{"compound": "amorphous FeCoNbP (atomic ratio Fe:Co:Nb:P = 59:18:16:7)", "method": "r2SCAN meta-GGA", "remark": "a learned potential made the glass", "vibrational entropy at 300 K [k_B per atom]": 3.60, "zero-point energy [meV/atom]": 36.5}
{"compound": "amorphous Si–K–O (29.4 at.% Si, 7.8 at.% K and 62.8 at.% O)", "method": "r2SCAN+rVV10", "remark": "a learned potential made the glass", "vibrational entropy at 300 K [k_B per atom]": 2.01, "zero-point energy [meV/atom]": 96.4}
{"compound": "amorphous Hf–Al–Zr–Ti–O (15.7 at.% Hf, 9.1 at.% Al, 7.7 at.% Zr, 2.4 at.% Ti and 65.2 at.% O)", "method": "r2SCAN+rVV10", "remark": "a learned potential made the glass", "vibrational entropy at 300 K [k_B per atom]": 2.16, "zero-point energy [meV/atom]": 73.7}
{"compound": "amorphous Ti57Cu33B10", "method": "r2SCAN meta-GGA", "remark": "a learned potential made the glass", "vibrational entropy at 300 K [k_B per atom]": 3.51, "zero-point energy [meV/atom]": 40.1}
{"compound": "amorphous Si–Al–Sr–O–N (19.3 at.% Si, 13.5 at.% Al, 5.8 at.% Sr, 54.6 at.% O and 6.7 at.% N)", "method": "r2SCAN+rVV10", "remark": "a learned potential made the glass", "vibrational entropy at 300 K [k_B per atom]": 1.82, "zero-point energy [meV/atom]": 94.3}
{"compound": "amorphous C54Si22N14O10 at 2.592 g/cm³", "method": "r2SCAN+rVV10", "remark": "a learned potential made the glass", "vibrational entropy at 300 K [k_B per atom]": 1.042, "zero-point energy [meV/atom]": 131}
{"compound": "amorphous Nb40Ta30Ti30 oxide", "method": "r2SCAN+rVV10", "remark": "a learned potential made the glass", "vibrational entropy at 300 K [k_B per atom]": 2.31, "zero-point energy [meV/atom]": 72.4}
{"compound": "amorphous SnGeSiTe (atomic ratio Sn:Ge:Si:Te = 12:29:9:50)", "method": "r2SCAN+rVV10", "remark": "a learned potential made the glass", "vibrational entropy at 300 K [k_B per atom]": 5.38, "zero-point energy [meV/atom]": 23.2}
{"compound": "amorphous GeTeS (atomic ratio Ge:Te:S = 46:5:49)", "method": "r2SCAN+rVV10", "remark": "a learned potential made the glass", "vibrational entropy at 300 K [k_B per atom]": 4.04, "zero-point energy [meV/atom]": 36.2}
{"compound": "amorphous Al–La–B–O–N (32.5 at.% Al, 5.8 at.% La, 2.9 at.% B, 52.9 at.% O and 5.9 at.% N)", "method": "r2SCAN+rVV10", "remark": "a learned potential made the glass", "vibrational entropy at 300 K [k_B per atom]": 1.78, "zero-point energy [meV/atom]": 88.7}
{"compound": "amorphous ZrN (atomic ratio Zr:N = 65:35)", "method": "r2SCAN meta-GGA", "remark": "a learned potential made the glass; some cells are partly ordered", "vibrational entropy at 300 K [k_B per atom]": 3.10, "zero-point energy [meV/atom]": 49.5}
{"compound": "amorphous Ti–Hf–Al–O (18.9 at.% Ti, 9.3 at.% Hf, 6.2 at.% Al and 65.6 at.% O)", "method": "r2SCAN+rVV10", "remark": "a learned potential made the glass", "vibrational entropy at 300 K [k_B per atom]": 2.06, "zero-point energy [meV/atom]": 75.9}
{"compound": "amorphous Zr–Si–O–N (27.9 at.% Zr, 8.8 at.% Si, 43 at.% O and 20.3 at.% N)", "method": "r2SCAN+rVV10", "remark": "a learned potential made the glass", "vibrational entropy at 300 K [k_B per atom]": 2.07, "zero-point energy [meV/atom]": 77.6}
{"compound": "amorphous Ti–Y–O (22.7 at.% Ti, 12.8 at.% Y and 64.5 at.% O)", "method": "r2SCAN+rVV10", "remark": "a learned potential made the glass", "vibrational entropy at 300 K [k_B per atom]": 2.19, "zero-point energy [meV/atom]": 70.7}
{"compound": "amorphous SnSbSe (atomic ratio Sn:Sb:Se = 8:27:65)", "method": "r2SCAN+rVV10", "remark": "a learned potential made the glass", "vibrational entropy at 300 K [k_B per atom]": 5.35, "zero-point energy [meV/atom]": 22.3}
{"compound": "amorphous Sn–Si–W–O (18.2 at.% Sn, 9.2 at.% Si, 4.5 at.% W and 68.2 at.% O)", "method": "r2SCAN+rVV10", "remark": "a learned potential made the glass", "vibrational entropy at 300 K [k_B per atom]": 2.26, "zero-point energy [meV/atom]": 79.7}
{"compound": "amorphous FeNbB (atomic ratio Fe:Nb:B = 70:8:22)", "method": "r2SCAN meta-GGA", "remark": "a learned potential made the glass", "vibrational entropy at 300 K [k_B per atom]": 2.98, "zero-point energy [meV/atom]": 49.6}
{"compound": "amorphous Zn–In–Ga–Si–O (19.5 at.% Zn, 8.5 at.% In, 7.2 at.% Ga, 7.2 at.% Si and 57.5 at.% O)", "method": "r2SCAN+rVV10", "remark": "a learned potential made the glass", "vibrational entropy at 300 K [k_B per atom]": 2.50, "zero-point energy [meV/atom]": 70.3}
{"compound": "amorphous Zr–La–O–N (28.3 at.% Zr, 7.5 at.% La, 57.2 at.% O and 7.1 at.% N)", "method": "r2SCAN+rVV10", "remark": "a learned potential made the glass", "vibrational entropy at 300 K [k_B per atom]": 2.45, "zero-point energy [meV/atom]": 64.3}
{"compound": "amorphous Sn–Ga–In–Zn–O (22.1 at.% Sn, 6.5 at.% Ga, 4.3 at.% In, 3.3 at.% Zn and 63.8 at.% O)", "method": "r2SCAN+rVV10", "remark": "a learned potential made the glass", "vibrational entropy at 300 K [k_B per atom]": 2.42, "zero-point energy [meV/atom]": 67.5}
{"compound": "amorphous Si–Zr–Te–O (11.7 at.% Si, 5 at.% Zr, 16.7 at.% Te and 66.7 at.% O)", "method": "r2SCAN+rVV10", "remark": "a learned potential made the glass", "vibrational entropy at 300 K [k_B per atom]": 2.39, "zero-point energy [meV/atom]": 77.5}
{"compound": "amorphous Hf60Zr28Si12 oxide", "method": "r2SCAN+rVV10", "remark": "a learned potential made the glass", "vibrational entropy at 300 K [k_B per atom]": 2.29, "zero-point energy [meV/atom]": 72.2}
{"compound": "amorphous Si60H27N13 at 1.966 g/cm³", "method": "r2SCAN+rVV10", "remark": "a learned potential made the glass", "vibrational entropy at 300 K [k_B per atom]": 1.83, "zero-point energy [meV/atom]": 112}
{"compound": "amorphous AgGeSbTe (atomic ratio Ag:Ge:Sb:Te = 13:19:38:30)", "method": "r2SCAN+rVV10", "remark": "a learned potential made the glass", "vibrational entropy at 300 K [k_B per atom]": 5.74, "zero-point energy [meV/atom]": 19.1}